AlAgS2 (P3m1); WC; E − E(I-42d) 28.33 meV/atom